WC run on AgY2Mg (#99) (remark: doubtful: it includes the strain energy of another functional's geometry) finished: energy relative to the P4/mmm structure = 77.67 meV/atom